First-principles data

Sr$_5$Zn$_2$Bi (I4/mcm) by r2SCAN meta-GGA => E$_{form}$ -0.4 eV atom⁻¹
NaRa$_4$Bi$_3$O$_{12}$ (Im$\bar{3}$m) by r2SCAN meta-GGA => E$_{form}$ -1.9 eV atom⁻¹